DFT results

Rb$_{2}$K$_{3}$NpO$_{6}$ (C2/m, no. 12) by HSE06 -> calculated bandgap energy 3.3 eV
AuZnAl (Fddd) by r2SCAN -> modulus of the aluminum nuclear quadrupole coupling e²Qq/h 1.20 MHz, highest nuclear quadrupole resonance frequency of aluminum 0.327 MHz
Cs$_{2}$Co$_{2}$Mo$_{3}$O$_{12}$ (P2$_{1}$2$_{1}$2$_{1}$, no. 19) by r2SCAN+U -> distance to the convex hull 0.0 meV/atom, theoretical density 4.47 g/cm^3
(102) SrNiC$_{2}$ surface (Amm2, no. 38), Ni termination above Sr, from the bulk band edges by r2SCAN -> surface EA 2.8 eV
Sc$_{2}$AsS (R$\bar{3}$m, no. 166) by r2SCAN -> shear modulus 65.9 GPa, E-modulus 161 GPa, negative ratio of transverse to axial strain 0.22, theoretical density 4.27 g/cm^3, hydrostatic bulk modulus 96.0 GPa, elastic anisotropy index Aᵁ 0.41
CaBi$_{2}$O$_{4}$ (C2/c, no. 15), Ca$_{Bi}$, 8f site at (0.08, 0.26, 0.99), most favorable growth conditions for the defect by r2SCAN with HSE06 band edges -> formation energy E$_{f}$ of the defect with charge +1 for a Fermi level at the top of the valence band 0.93 eV, formation energy E$_{f}$ of the defect with charge 0 for a Fermi level at the top of the valence band 1.83 eV, formation energy E$_{f}$ of the defect with charge -1 for a Fermi level at the top of the valence band 2.78 eV
Ti$_{5}$Co$_{3}$ (P6$_{3}$/mcm, no. 193), Ti$_{i}^{0}$, Co-rich limit, 32-atom supercell by HSE06 (remark: doubtful: it includes the strain energy of another functional's geometry) -> formation energy E$_{f}$ 0.8 eV
Y(CN$_{2}$)F (P2$_{1}$/m, no. 11), Y$_{i}$ by HSE06 -> trap level E$_{t}$ − E$_{v}$ (+/3+) 2.49 eV, trap depth E$_{c}$ − E$_{t}$ (+/3+) 2.07 eV, trap level E$_{t}$ − E$_{v}$ (0/+) 3.56 eV, trap depth E$_{c}$ − E$_{t}$ (0/+) 0.99 eV